First-principles data

At the DFT (r2SCAN) level, Ag2PdSc in Pmmn, orthorhombic shows an elastic constant C11 of 197 GPa, an elastic constant C12 of 71.4 GPa, an elastic constant C13 of 76.6 GPa, an elastic constant C22 of 219 GPa, an elastic constant C23 of 77.0 GPa and an elastic constant C33 of 179 GPa.
At the r²SCAN+rVV10 level, hexagonal WC(10-11) with an orthorhombic BiTi8O7(010) overlayer shows an ideal work of separation (W_sep) of 3.77 J/m^2, a shortest interfacial contact distance of 2.23 Å and a ΔΦ (BiTi8O7 relative to WC) of -1.11 eV.
According to DFT (r2SCAN), a random alloy of Y5Ge1.5In1.5 in P63/mcm has a cell volume per atom of 27.3 Å³ per atom.
At the HSE06 + SOC level, conduction-band electrons in B2 AlIr in Pm-3m, cubic shows a thermoelectric power at 900 K and a carrier density of 1e+18 cm⁻³ of -8 μV/K, a thermoelectric power at 900 K and a carrier density of 1e+19 cm⁻³ of -8 μV/K, a thermoelectric power at 900 K and a carrier density of 1e+20 cm⁻³ of -9 μV/K and a thermoelectric power at 900 K and a carrier density of 1e+21 cm⁻³ of -11 μV/K.